Computed values

Calculations on La2Ni12P5 (P2_1/m) with r2SCAN yield a volume of the unit cell (38 atoms) of 496.7 Å³. Calculations on Mo4Al2CN (P-31m) with PBEsol yield a volume of the unit cell (Z = 3) of 308.9 Å³ and a volume per atom of 12.87 Å³. With r2SCAN, we obtain for MgHf3N (Pm-3m) a volume of the unit cell (5 atoms) of 87.65 Å³. With PBE, we obtain for Ca3SiSe (P3m1) a volume of the unit cell (5 atoms) of 145.2 Å³. Calculations on strontium zinc oxide (Pnma) with PBEsol yield a volume of the unit cell (16 atoms) of 216.3 Å³. With SevenNet-0 (machine-learned potential), we obtain for Cs3MnBr5 (I4/mcm) a volume of the unit cell (36 atoms) of 1548 Å³ and a volume per atom of 43.00 Å³. With r2SCAN, we obtain for gamma-TiCu (P4/nmm) a volume of the unit cell of 56.40 Å³ and a number of formula units Z of 2. Calculations on Ru2N (I4_1/amd) with r2SCAN yield a volume of the unit cell of 135.1 Å³ and a number of atoms in the cell of 12. Calculations on LiSr3AsO6 (R-3c) with PBEsol yield a volume of the unit cell (hexagonal axes) of 854.5 Å³ and a number of atoms in the cell of 66. With r2SCAN, we obtain for Ag6SnSb (P-6m2) a volume of the unit cell of 153.2 Å³ and a number of atoms in the cell of 8. Calculations on L10 platinum manganese with r2SCAN yield a volume of the unit cell of 29.54 Å³, a number of formula units Z of 1 and a volume per atom of 14.77 Å³. With PBEsol, we obtain for Pb2TiSnO6 (P4/mmm) a volume of the unit cell (10 atoms) of 127.8 Å³. With HSEsol, we obtain for W2IrRh (P4/mmm) a volume of the unit cell of 57.31 Å³, a number of atoms in the cell of 4 and a volume per atom of 14.33 Å³. With PET-OMat-S (machine-learned potential), we obtain for TiWCo4Ru2Al4 (Pmm2) a volume of the unit cell of 154.8 Å³ and a number of atoms in the cell of 12. Calculations on CsGeBrI2 (P4/mmm) with PET-MAD-S 1.6 (machine-learned potential) yield a volume of the unit cell (Z = 1) of 195.9 Å³. With optB86b-vdW, we obtain for CaNiSi3 (I4mm) a volume of the unit cell (10 atoms) of 160.7 Å³. With r2SCAN+SOC, we obtain for SrAu3Al2 (P6/mmm) a volume of the unit cell (6 atoms) of 121.0 Å³. With PBEsol, we obtain for CuAgCdGeTe4 (C2) a volume of the unit cell of 473.2 Å³ and a number of formula units Z of 2. With PBEsol, we obtain for AlGaSSe2 (Cc) a volume of the unit cell (20 atoms) of 539.7 Å³ and a volume per atom of 26.99 Å³. With r2SCAN, we obtain for KTaO2 (P6_3/mmc) a volume of the unit cell (8 atoms) of 100.2 Å³. Calculations on Sr2TiSnO6 (Fm-3m) with SevenNet-0 (machine-learned potential) yield a volume of the unit cell (40 atoms) of 523.2 Å³. Calculations on Ba3ZnRuIrO9 (P-3m1) with r2SCAN yield a volume of the unit cell of 411.9 Å³ and a number of atoms in the cell of 30. With r2SCAN, we obtain for Sn2Ge3Se4Te (Cm) a volume of the unit cell of 532.8 Å³ and a number of atoms in the cell of 20. With PBEsol, we obtain for InGaPSb (R3m) a volume of the unit cell (hexagonal axes) of 324.7 Å³ and a number of atoms in the cell of 12. With r2SCAN+rVV10, we obtain for Ba4Te3Br2 (C2/m) a volume of the unit cell of 827.5 Å³ and a number of formula units Z of 2. Calculations on VRhPt (Cmmm) with r2SCAN yield a volume of the unit cell (12 atoms) of 168.8 Å³. With LDA, we obtain for Y4SeS2 (R-3m) a volume of the unit cell (hexagonal axes, 21 atoms) of 472.0 Å³. Calculations on Cs2PdC2 (P-3m1) with PET-OMat-S (machine-learned potential) yield a volume of the unit cell (Z = 1) of 151.9 Å³. Calculations on NdZnSbO (P4/nmm) with MACE-MPA-0 (machine-learned potential) yield a volume of the unit cell of 168.6 Å³, a number of formula units Z of 2 and a volume per atom of 21.07 Å³. Calculations on copper(III) oxide (R-3c) with r2SCAN+rVV10 yield a volume of the unit cell (hexagonal axes) of 278.7 Å³, a number of atoms in the cell of 30 and a volume per atom of 9.290 Å³. With PBEsol, we obtain for V2IrTe6 (C2/m) a volume of the unit cell (Z = 2) of 423.3 Å³. With PBE+U, we obtain for Ag2NiGeO4 (Pc) a volume of the unit cell of 225.8 Å³ and a number of atoms in the cell of 16.